1. Ti2Mn5FeB2 (space group P4/mbm): DFT (r2SCAN) unit cell volume (20 atoms) 235.2 Å³